DFT results

1. ordered In<sub>0.25</sub>Al<sub>0.75</sub>N (Pm, No. 6): PET-OMAD-S (machine-learned potential) lowest optical phonon at the zone centre (negative if imaginary) 129.4 cm⁻¹, mean linear thermal expansion coefficient at 300 K 3.796 10⁻⁶/K, mean Grüneisen parameter at 300 K 0.851, heat capacity at constant pressure at 300 K 33.34 J/(mol K), entropy at 298.15 K 26.82 J/(mol K)
2. NiAs-type CuSn (P6<sub>3</sub>/mmc, No. 194): DFT-PBEsol lowest optical phonon at the zone centre (negative if imaginary) 114.9 cm⁻¹, mean linear thermal expansion coefficient at 300 K 15.78 10⁻⁶/K, thermal expansion coefficient across the c axis at 300 K 16.25 10⁻⁶/K, thermal expansion coefficient along the c axis at 300 K 14.83 10⁻⁶/K, mean Grüneisen parameter at 300 K 1.968, heat capacity at constant pressure at 300 K 49.92 J/(mol K)
3. PbCdTe<sub>2</sub> (R-3m, No. 166): PET-OMAD-S (machine-learned potential) lowest optical phonon at the zone centre (negative if imaginary) 56.63 cm⁻¹, mean linear thermal expansion coefficient at 300 K 19.92 10⁻⁶/K, thermal expansion coefficient across the c axis at 300 K 25.20 10⁻⁶/K, thermal expansion coefficient along the c axis at 300 K 9.378 10⁻⁶/K, mean Grüneisen parameter at 300 K 1.998, heat capacity at constant pressure at 300 K 102.12 J/(mol K)
4. Ba2SSe (R-3m): DFT-r2SCAN lowest optical phonon at the zone centre (negative if imaginary) 72.51 cm⁻¹, mean linear thermal expansion coefficient at 300 K 13.25 10⁻⁶/K, thermal expansion coefficient across the c axis at 300 K 13.35 10⁻⁶/K, thermal expansion coefficient along the c axis at 300 K 13.05 10⁻⁶/K, mean Grüneisen parameter at 300 K 1.413, heat capacity at constant pressure at 300 K 98.68 J/(mol K)
5. Mo<sub>5</sub>V<sub>3</sub> (Im-3m, No. 229): DFT-PBEsol lowest optical phonon at the zone centre (negative if imaginary) 188.0 cm⁻¹, mean linear thermal expansion coefficient at 300 K 5.551 10⁻⁶/K, mean Grüneisen parameter at 300 K 1.587, heat capacity at constant pressure at 300 K 186.32 J/(mol K), entropy at 298.15 K 211.44 J/(mol K)
6. Al<sub>2</sub>GaSb<sub>3</sub> (C222, No. 21): DFT-PBEsol lowest optical phonon at the zone centre (negative if imaginary) 54.81 cm⁻¹, mean linear thermal expansion coefficient at 300 K 4.678 10⁻⁶/K, mean Grüneisen parameter at 300 K 0.566, heat capacity at constant pressure at 300 K 139.02 J/(mol K), entropy at 298.15 K 210.30 J/(mol K)
7. RuTa<sub>3</sub> (Fm-3m, No. 225): DFT-PBEsol lowest optical phonon at the zone centre (negative if imaginary) 161.8 cm⁻¹, mean linear thermal expansion coefficient at 300 K 6.019 10⁻⁶/K, mean Grüneisen parameter at 300 K 1.799, heat capacity at constant pressure at 300 K 97.76 J/(mol K), entropy at 298.15 K 137.84 J/(mol K)
8. InAlBP3 (Cm): PET-OMAD-S (machine-learned potential) lowest optical phonon at the zone centre (negative if imaginary) 93.02 cm⁻¹, mean linear thermal expansion coefficient at 300 K 4.031 10⁻⁶/K, mean Grüneisen parameter at 300 K 0.607, heat capacity at constant pressure at 300 K 120.66 J/(mol K), entropy at 298.15 K 133.74 J/(mol K)